With DFT (r2SCAN), we obtain for amorphous Al0.61Ba0.39ON0.2 (remark: a learned potential made the glass) an ε_s of 12.662.
Calculations on amorphous In2O3-ZnO-GeO2 (molar ratio 44.9:42:13) with DFT (r2SCAN) (remark: a learned potential made the glass) yield an ε_s of 14.165.
Calculations on amorphous Ge40Se60 with DFT (r2SCAN) (remark: a learned potential made the glass) yield an ε_s of 13.001.
Calculations on amorphous GeO2-Ga2O3 (molar ratio 71.8:28.2) with DFT (r2SCAN) (remark: a learned potential made the glass) yield an ε_s of 9.226.
With DFT (r2SCAN), we obtain for amorphous Al42.86N14.29O42.86 (remark: a learned potential made the glass) a low-frequency dielectric constant of 9.03 and an ε_∞ of 3.19.
Calculations on amorphous Sn73W19In8 oxide with DFT (r2SCAN) (remark: a learned potential made the glass) yield an ε_s of 12.253.
Calculations on amorphous ZrO2-La2O3-HfO2 (molar ratio 68.3:22:9.8) with DFT (r2SCAN) (remark: a learned potential made the glass) yield an ε_s of 22.963.
With DFT (r2SCAN), we obtain for amorphous Hf74Si26 oxide (remark: a learned potential made the glass) an ε_s of 14.013.